formula  space group  theory  remark  result
Be2Ti3O8  C2/m, No. 12  r2SCANh  -  magnetic moment 0.00 μB per formula unit
MoRe3Te2Se4S2  P1  r²SCAN  -  total spin moment 0.00 μB/formula unit
Bi2IrFeO6  P4mm, No. 99  r²SCAN  another spin order may be lower  total spin moment 5.06 μB/formula unit
PrRuC2  Amm2  r²SCAN  4f moments left out  magnetic moment 0.00 μB per formula unit
OsRh  P-6m2, No. 187  r²SCAN  -  magnetic moment 0.00 μB/formula unit
MgCoCuSn  F-43m  r²SCAN  -  magnetic moment 0.00 μB/formula unit
K5Ba4Ru2Nb8O30  P4/m, No. 83  r²SCAN  the magnetic order is undecided  magnetic moment 3.00 μB per formula unit
Ce5UN6  C2/m, No. 12  r²SCAN  -  magnetic moment per formula unit 0.00 μB
CaGeSi3  R3m, No. 160  r²SCAN  -  magnetic moment per formula unit 0.00 μB
Ti2NbGaH  P4/mmm, No. 123  r²SCAN  -  total magnetic moment 0.36 μB per formula unit
BN  P63/mmc, No. 194  r2SCAN+rVV10  -  net magnetic moment per formula unit 0.00 μB
LaCo2As2  I4/mmm  GGA-PBEsol  -  net magnetic moment per formula unit 1.66 μB
Li5VF8  Cmmm, No. 65  r2SCAN+U  the magnetic order is undecided  total spin moment 2.00 μB/formula unit
Sc11Pd4Ga9  Cmmm, No. 65  r²SCAN  -  magnetic moment 0.36 μB/formula unit
TaMoFe4  P63mc, No. 186  r²SCAN  -  magnetic moment 10.27 μB/formula unit
NiPtGe  P4/nmm, No. 129  r²SCAN  -  net moment 0.00 μB/formula unit
BaBi7O  P-3m1  r²SCAN  -  magnetic moment per formula unit 0.00 μB
Zr4BN  P-4m2, No. 115  r²SCAN  -  net moment per formula unit 0.00 μB
Ta5B3  P2/m, No. 10  r²SCAN  -  net magnetic moment per formula unit 0.00 μB
Na2LiAlF6  Fm-3m, No. 225  r2SCAN+rVV10  -  total magnetic moment 0.00 μB/formula unit
Mg2CdZn2Se5  I-4m2, No. 119  r²SCAN  -  net magnetic moment 0.00 μB per formula unit
GdLuFe15Si15O48  P1  r2SCAN+U  the magnetic order is undecided  total spin moment 29.00 μB per formula unit
Li4WO5  P-1  r2SCANh  -  total spin moment 0.00 μB per formula unit
CoGa3  P42/mnm  revTPSS  -  total spin moment 0.00 μB/formula unit
Sr4Fe4O11  Cmmm, No. 65  r2SCAN+U  -  net moment 0.00 μB/formula unit
BaFe2AsP  I4mm, No. 107  r²SCAN  -  total spin moment 0.00 μB/formula unit
Mn2GeI6  P-31m, No. 162  PBEsol+SOC  not the ground state  total spin moment 9.99 μB per formula unit
RbAg2VS4  Ama2, No. 40  r2SCAN+rVV10  -  net magnetic moment per formula unit 0.00 μB
La2Cu2Br  P-6m2, No. 187  r2SCAN+rVV10  -  magnetic moment per formula unit 0.00 μB
SnBr4  P21/c, No. 14  r2SCAN+rVV10  -  net moment 0.00 μB per formula unit
Cs2IrClBr5  I4mm  GGA-PBEsol  another spin order may be lower  net moment 0.99 μB per formula unit
CrFe5Al4  P4/mmm, No. 123  r²SCAN  doubtful: the cell isn't fully relaxed; other calculations of this phase find no net moment  total magnetic moment 1.92 μB/formula unit